First-principles data

## MnGa2Br4Cl4 (C2/m)
r2SCAN+U+rVV10 results
cell volume V: 632.3 Å³
number of formula units Z: 2
volume per atom: 28.74 Å³

## CaHfZr2C2N2 (R3m)
DFT (r2SCAN) results
conventional cell volume (hexagonal axes, Z = 3): 313.2 Å³
volume per atom: 13.05 Å³

## ZrZn7 (Fm-3m)
hybrid DFT (HSE06) results
unit cell volume (Z = 4): 530.0 Å³

## LaNaTi2O6 (P4/mmm)
MACE-MPA-0 (machine-learned potential) results
conventional cell volume (Z = 1): 119.6 Å³

## SrAgO2 (P4/mmm)
LAK results
cell volume: 61.89 Å³
number of formula units Z: 1
volume per atom: 15.47 Å³

## Ba2ScO3Cl (P4/nmm)
AM05 results
volume of the unit cell: 258.8 Å³
number of atoms in the cell: 14

## Ca2RhF8 (C2/m)
hybrid DFT (HSE06) results
conventional cell volume: 300.3 Å³
number of atoms in the cell: 22
volume per atom: 13.65 Å³

## IrTeBr (Pmmn)
optB86b-vdW results
conventional cell volume (Z = 2): 154.1 Å³
volume per atom: 25.68 Å³

## CaCuNiTe3 (P21/m)
DFT (r2SCAN) results
volume of the conventional unit cell: 1204 Å³
number of formula units Z: 8

## SiAs (silicon monoarsenide) (R-3m)
r2SCAN+rVV10 results
cell volume V (hexagonal axes, 12 atoms): 273.2 Å³

## Gd2Pd4Si3Ge (Amm2)
HISS results
unit cell volume: 347.2 Å³
number of formula units Z: 2

## CuAlTi2O6 (P4/mmm)
DFT (LDA) results
conventional cell volume (10 atoms): 105.0 Å³